Simulation summary

TaNb6W5 [Immm] / DFT-r2SCAN / bare intraband plasma frequency ħω_p 7.23 eV / lowest unscreened intraband plasma energy over electric-field directions 6.87 eV / energy of the lowest plasmon mode 14.41 eV / plasmonic quality factor −ε_1/ε_2 at 633 nm 0.15 / solar absorptance α_s (opaque) 33 % / T_vis of a 10 nm film 21 %
tetragonal Ti5FeCo4 [P4/mmm, tetragonal] / DFT-r2SCAN / bare intraband plasma frequency ħω_p 4.23 eV / lowest unscreened intraband plasma energy over electric-field directions 4.03 eV / energy of the lowest plasmon mode 8.82 eV / solar absorptance α_s (opaque) 48 % / T_vis of a 10 nm film 20 % / hyperbolic spectral bandwidth Δ(ħω) 0.00 eV
Ca2TiRh5B2 [P4/mbm] / DFT-r2SCAN / bare intraband plasma frequency ħω_p 3.33 eV / lowest unscreened intraband plasma energy over electric-field directions 3.24 eV / energy of the lowest plasmon mode 12.92 eV / solar absorptance α_s (opaque) 47 % / T_vis of a 10 nm film 25 % / hyperbolic spectral bandwidth Δ(ħω) 0.00 eV
rhombohedral V5Ga2C3 [R-3m, rhombohedral] / DFT-r2SCAN / bare intraband plasma frequency ħω_p 3.54 eV / lowest unscreened intraband plasma energy over electric-field directions 1.54 eV / solar absorptance α_s (opaque) 46 % / T_vis of a 10 nm film 23 % / mean imaginary dielectric constant ε₂ due to interband transitions at wavelengths of 800 to 2500 nm 30
Rh3Zn2Al [Cmmm] / DFT-r2SCAN / bare intraband plasma frequency ħω_p 6.15 eV / lowest unscreened intraband plasma energy over electric-field directions 6.03 eV / energy of the lowest plasmon mode 19.30 eV / plasmonic quality factor −ε_1/ε_2 at 633 nm 0.05 / solar absorptance α_s (opaque) 39 % / T_vis of a 10 nm film 30 %
orthorhombic Dy3Pd2Ga9 [Immm, orthorhombic] / DFT-r2SCAN / bare intraband plasma frequency ħω_p 2.87 eV / lowest unscreened intraband plasma energy over electric-field directions 2.59 eV / energy of the lowest plasmon mode 14.64 eV / solar absorptance α_s (opaque) 40 % / T_vis of a 10 nm film 14 % / hyperbolic spectral bandwidth Δ(ħω) 0.00 eV
orthorhombic ScPtSi2 [Cmcm, orthorhombic] / DFT-r2SCAN / bare intraband plasma frequency ħω_p 4.32 eV / lowest unscreened intraband plasma energy over electric-field directions 2.90 eV / energy of the lowest plasmon mode 18.24 eV / solar absorptance α_s (opaque) 45 % / T_vis of a 10 nm film 29 % / hyperbolic spectral bandwidth Δ(ħω) 0.00 eV
hexagonal YbHgPb [P63/mmc, hexagonal] / DFT-r2SCAN / bare intraband plasma frequency ħω_p 5.04 eV / energy of the lowest plasmon mode 10.13 eV / plasmonic quality factor −ε_1/ε_2 at 633 nm 0.47 / solar absorptance α_s (opaque) 33 % / T_vis of a 10 nm film 24 % / hyperbolic spectral bandwidth Δ(ħω) 0.00 eV
MgAg2Ga [P63/mmc] / DFT-r2SCAN / bare intraband plasma frequency ħω_p 6.76 eV / lowest unscreened intraband plasma energy over electric-field directions 4.94 eV / energy of the lowest plasmon mode 10.49 eV / plasmonic quality factor −ε_1/ε_2 at 633 nm 0.46 / solar absorptance α_s (opaque) 30 % / T_vis of a 10 nm film 23 %
cubic ReSi [P213, cubic] / DFT-r2SCAN / bare intraband plasma frequency ħω_p 3.66 eV / solar absorptance α_s (opaque) 50 % / T_vis of a 10 nm film 27 % / mean imaginary dielectric constant ε₂ due to interband transitions at wavelengths of 800 to 2500 nm 32
tetragonal Ca2Zn3Ga4Sn [P-4m2, tetragonal] / DFT-r2SCAN / bare intraband plasma frequency ħω_p 5.08 eV / lowest unscreened intraband plasma energy over electric-field directions 2.21 eV / energy of the lowest plasmon mode 13.08 eV / solar absorptance α_s (opaque) 38 % / T_vis of a 10 nm film 15 % / hyperbolic spectral bandwidth Δ(ħω) 0.25 eV
Mg3Ga9Al2 [Immm] / DFT-r2SCAN / bare intraband plasma frequency ħω_p 6.91 eV / lowest unscreened intraband plasma energy over electric-field directions 5.69 eV / energy of the lowest plasmon mode 13.91 eV / plasmonic quality factor −ε_1/ε_2 at 633 nm 0.74 / solar absorptance α_s (opaque) 20 % / T_vis of a 10 nm film 9 %
tetragonal TaNb14Au [P4/mmm, tetragonal] / DFT-r2SCAN / bare intraband plasma frequency ħω_p 6.20 eV / energy of the lowest plasmon mode 12.20 eV / plasmonic quality factor −ε_1/ε_2 at 633 nm 0.43 / solar absorptance α_s (opaque) 31 % / T_vis of a 10 nm film 19 % / hyperbolic spectral bandwidth Δ(ħω) 0.00 eV
hexagonal YCuGe [P63/mmc, hexagonal] / DFT-r2SCAN / bare intraband plasma frequency ħω_p 2.65 eV / lowest unscreened intraband plasma energy over electric-field directions 1.80 eV / energy of the lowest plasmon mode 14.72 eV / plasmonic quality factor −ε_1/ε_2 at 633 nm 0.40 / solar absorptance α_s (opaque) 47 % / T_vis of a 10 nm film 36 %
tetragonal HfZrPd4Zn2 [P4/mmm, tetragonal] / DFT-r2SCAN / bare intraband plasma frequency ħω_p 5.32 eV / energy of the lowest plasmon mode 12.86 eV / plasmonic quality factor −ε_1/ε_2 at 633 nm 0.05 / solar absorptance α_s (opaque) 39 % / T_vis of a 10 nm film 47 % / hyperbolic spectral bandwidth Δ(ħω) 0.00 eV
orthorhombic MgZr5Ni6 [Immm, orthorhombic] / DFT-r2SCAN / bare intraband plasma frequency ħω_p 3.22 eV / lowest unscreened intraband plasma energy over electric-field directions 2.70 eV / energy of the lowest plasmon mode 13.97 eV / solar absorptance α_s (opaque) 43 % / T_vis of a 10 nm film 28 % / hyperbolic spectral bandwidth Δ(ħω) 0.00 eV